Computed values

With HSE06, we obtain for NaZn6Al17Te32 (space group P-4) a cell volume (Z = 1) of 1765 Å³ and a volume per atom of 31.52 Å³.

Calculations on Ge₄SSe₂Te (space group Pm) with rev-vdW-DF2 yield a cell volume (8 atoms) of 193.1 Å³ and a volume per atom of 24.14 Å³.

With LDA, we obtain for ordered AlP₀.₈As₀.₂ (space group Imm2) a unit cell volume (20 atoms) of 410.5 Å³ and a volume per atom of 20.52 Å³.

With LDA, we obtain for Ga₂AlP₃ (gallium aluminum phosphide) (space group I4̄m2) a unit cell volume (12 atoms) of 237.8 Å³.

Calculations on As₂PSbSi₂Zn₂ (space group C2) with PET-OMAD-S (machine-learned potential) yield a cell volume V (16 atoms) of 350.6 Å³.

With PBEsol, we obtain for KTlCu4Nb2S8 (space group Pm) a cell volume V (Z = 1) of 359.8 Å³ and a volume per atom of 22.49 Å³.

Calculations on Y₃Sc₃AuSi₂ (yttrium scandium gold silicide) (space group P6̄2m) with PET-MAD-S 1.6 (machine-learned potential) yield a volume of the unit cell (Z = 1) of 208.2 Å³ and a volume per atom of 23.13 Å³.

With PET-OMat-S (machine-learned potential), we obtain for SiGe5N8 (space group Pm) a cell volume of 172.7 Å³, a number of atoms in the cell of 14 and a volume per atom of 12.33 Å³.

Calculations on NiPt₃Al intermetallic (space group Cm) with PET-OMat-S (machine-learned potential) yield a unit cell volume (Z = 2) of 143.6 Å³.

With r²SCAN, we obtain for Ge₂La₄SSe (space group Cmmm) a unit cell volume of 463.5 Å³ and a number of formula units Z of 2.

Calculations on As₄Ni₂Pd₂Ti₂Zr (space group Pm) with r²SCAN yield a unit cell volume (Z = 1) of 177.5 Å³ and a volume per atom of 16.14 Å³.

With rigid-ion Morse (force field), we obtain for strontium orthogermanate (Sr₂GeO₄) (space group P2₁/m) a conventional cell volume of 235.0 Å³ and a number of formula units Z of 2.

With MACE-MPA-0 (machine-learned potential), we obtain for LiRuIn2 (space group Fm-3m) a unit-cell volume of 274.6 Å³ and a number of atoms in the cell of 16.

Calculations on Sc₄HfTaCo₆ intermetallic (space group I4/mmm) with PBEsol yield a cell volume (24 atoms) of 352.5 Å³.

With r²SCAN, we obtain for Y₃Co₄ intermetallic (space group Immm) a volume of the conventional unit cell of 270.8 Å³, a number of atoms in the cell of 14 and a volume per atom of 19.34 Å³.

Calculations on ScNi intermetallic (space group Pm3̄m) with r²SCAN+rVV10 yield a unit cell volume (Z = 1) of 30.84 Å³ and a volume per atom of 15.42 Å³.

With PBEsol, we obtain for IrCoAl₂ intermetallic (space group P4/mmm) a cell volume of 49.44 Å³, a number of atoms in the cell of 4 and a volume per atom of 12.36 Å³.

Calculations on NiIr₃B₃ (nickel iridium boride) (space group R3̄) with r²SCAN yield a unit cell volume (hexagonal axes) of 459.9 Å³ and a number of atoms in the cell of 42.

Calculations on Li₃AuO (lithium gold oxide) (space group Pm3̄m) with MACE-MPA-0 (machine-learned potential) yield a unit cell volume (5 atoms) of 64.01 Å³.

Calculations on PtAg3 (space group Pm-3m) with HSE06 yield a unit-cell volume of 67.35 Å³ and a number of formula units Z of 1.

Calculations on SrLa₂Sb₂ (strontium lanthanum antimonide) (space group P4/mbm) with r²SCAN+rVV10 yield a unit-cell volume of 336.6 Å³, a number of formula units Z of 2 and a volume per atom of 33.66 Å³.

Calculations on LuZrPd₆ intermetallic (space group Fm3̄m) with r²SCAN yield a conventional cell volume of 519.4 Å³ and a number of atoms in the cell of 32.

With PBE, we obtain for AlAsInSb (space group Pm) a unit cell volume of 237.8 Å³ and a number of atoms in the cell of 8.

Calculations on Pt₅In intermetallic (space group Cmmm) with PET-OMAD-S (machine-learned potential) yield a conventional cell volume of 187.2 Å³, a number of atoms in the cell of 12 and a volume per atom of 15.60 Å³.